Simulation summary

formula; symmetry; theory; conventional cell volume [Å³]; number of formula units Z
Mn2Co2Al3In; Fmmm; GGA-PBE; 422.9; 4